crystal, symmetry, system, functional, remark, result
HgCdSeTe, Pm, -0.8% strain applied along the [001] axis, MACE-MPA-0 (machine-learned potential), -, lowest optical phonon at the zone centre (negative if imaginary) 21.70 cm⁻¹
MoF₃(101̄4), R3̄c, "outermost layer F, subsurface MoF, from the bulk band edges", HSE, -, surface ionization energy 7.25 eV
YSi₂(001) (I4₁/amd) on top of Ag₂O(110) (Pn3̄m), -, -, r2SCAN+rVV10, this method failed a lab check: work of separation, work of separation 3.51 J/m²
AuPdGe₂, P2₁/m, -, r²SCAN, -, resistivity times mean free path along worst axis 17.9 ×10⁻¹⁶ Ω m²
FrLiPbS2, C2/m, -, r2SCAN+rVV10 shifted to the HSE06 gap, -, refractive index at 589 nm (at 24° from c) 2.35; refractive index at 589 nm (along b) 2.41; refractive index at 589 nm (at 25° from a) 2.43
a-In₀.₇₁W₀.₁₆Mg₀.₁₃O₁.₆₇₅, -, -, r2SCAN+rVV10, a learned potential made the glass, harmonic heat capacity (100 K) 0.164 J/(g K); harmonic heat capacity (150 K) 0.238 J/(g K); harmonic heat capacity (200 K) 0.295 J/(g K); harmonic heat capacity (250 K) 0.336 J/(g K); harmonic heat capacity (300 K) 0.366 J/(g K); harmonic heat capacity (400 K) 0.404 J/(g K)
La₂SbS, P3̄m1, -, r2SCAN+rVV10, -, reflectance (450 nm) 32 %; reflectance (550 nm) 31 %; reflectance (633 nm) 27 %; reflectance (650 nm) 27 %
RhRuZr₄(110), P4/mmm, slab thickness = 9.3 Å, r²SCAN, -, mean distance to the nearest neighbour 2.700 Å; distance between the film's outermost nuclei 6.899 Å; shortest distance between two atoms 2.677 Å
ordered Hg₀.₅Zn₀.₅S, I4̄2d, electrons as charge carriers, HSE06 + SOC, -, Seebeck coefficient at 900 K (doping 1e+18 per cm³) -397 μV/K; Seebeck coefficient at 900 K (doping 1e+19 per cm³) -209 μV/K; Seebeck coefficient at 900 K (doping 1e+20 per cm³) -75 μV/K
Rb2OsRuF12, C2, -, SevenNet-0 (machine-learned potential), without LO-TO splitting, highest zone-center phonon frequency 629 cm-1
SrV6O11, Cc, -, r2SCAN+U, -, mean on site force constant (Sr) 73 N/m; mean on site force constant (V) 304 N/m; mean on site force constant (O) 198 N/m
Rb2BaZn2S4, C2/m, -, r2SCAN+rVV10, -, quadrupole coupling size (Ba) 77.5 MHz; highest NQR line (Ba) 42.7 MHz; field gradient Vzz (Zn) -4.62 ×10²¹ V/m²; field gradient's asymmetry (Zn) 0.14; quadrupole coupling size (Zn) 13.6 MHz; highest NQR line (Zn) 4.08 MHz
Sr2Ni3Sn5, Ibam, -, r²SCAN, -, resistivity times mean free path along worst axis 23.9 ×10⁻¹⁶ Ω m²
V₂TaSnO₈, Cmmm, -, r2SCAN+U, -, interband ε2 (0.5 eV) 2.4; interband ε2 (0.75 eV) 0.83; interband ε2 (1 eV) 0.86; interband ε2 (1.25 eV) 0.59; interband ε2 (1.5 eV) 0.47; interband ε2 (2 eV) 0.61
Ca2W3O8, Cm, "(22-3) surface, ending in WO2 (out of Ca2W3O8) over Ca2W2O6 (out of Ca2W3O8) and Ca2W3O8, from the bulk band edges", HSE, -, surface ionization energy 4.66 eV
BeZnS₂, Pmc2₁, -, r²SCAN, signs depend on the cell's orientation, Pockels coefficient (r33) -0.89 pm/V; Pockels coefficient (r23) 0.51 pm/V; Pockels coefficient (r42) 0.44 pm/V; Pockels coefficient (r51) 0.35 pm/V; Pockels coefficient (r13) 0.20 pm/V
Pd₂P, P31m, "neutral vacancy on the Pd sublattice (4-fold site), 27-atom supercell, P-rich conditions", GGA-PBEsol, -, formation energy 0.16 eV
Y12Cu6In, Im-3, -, r²SCAN, -, field gradient Vzz (Y) -3.45 ×10²¹ V/m²; field gradient's asymmetry (Y) 0.38; field gradient Vzz (Cu) 7.11 ×10²¹ V/m²; field gradient's asymmetry (Cu) 0.87; quadrupole coupling size (Cu) 37.8 MHz; highest NQR line (Cu) 21.1 MHz
BiTh, R3̄m, -, HSE, -, theoretical band gap 0.00 eV
TlPm₃Ca₃CSbN, P4mm, -, r²SCAN, -, density 6.10 g/cm³; energy above competing phases 28 meV/atom; states at Fermi level 0.04 per eV per atom
In₆Zn₃Hf₂La, C2/m, -, GGA-PBEsol, -, bulk modulus 82 GPa
CaSr₂O₃, P3̄m1, -0.5% (0001) biaxial strain, M06, -, theoretical band gap 5.59 eV
SnAg₂BaTe₃Se, P1, -, r2SCAN+rVV10, -, nearest neighbours (Sn–Se) 2.56 Å; nearest neighbours (Ag–Se) 2.60 Å; nearest neighbours (Ag–Te) 2.73 Å; nearest neighbours (Sn–Te) 2.75 Å; nearest neighbours (Ba–Se) 3.45 Å
Mn₂O₃Br, Pnma, -, r2SCAN+U, -, bulk modulus 95 GPa